DFT results

Y3ScIr4 in P4/mmm | DFT-HSE06 | computed VBM–CBM gap 0.00 eV
Ca2AlSi in Amm2, (010) surface, 11.1 Å film | DFT-HSE06 | computed VBM–CBM gap 0.00 eV